First-principles data

Within r2SCAN+rVV10, IrSbXeF12 [Cc] is found to have a net magnetic moment μ of 0.00 μB per atom.
The (010) surface of SrYBS4 [P21/m] (ending in S over SrYBS2) was studied in DFT (r2SCAN), where its surface relaxation Δz of the outer S atoms (relative to the slab center, outward positive) equals -0.15 Å.
Within M06-SX, B8 magnesium telluride (biaxially strained by +4.5% in the (0001) plane, cell otherwise fixed) is found to have a CBM effective mass of 0.27 m_e.
ZnGe(PO4)2 [C2/m] was studied in DFT (r2SCAN), where its highest lattice vibrational frequency equals 1248 1/cm, its highest longitudinal-optic mode frequency at the Brillouin zone centre equals 1248 1/cm, its ⟨ωph⟩ equals 507 1/cm, its Debye characteristic temperature from the first moment of the phonon spectrum equals 974 K, its largest phonon band gap equals 177 1/cm and its zero-point energy correction equals 94.4 meV atom⁻¹.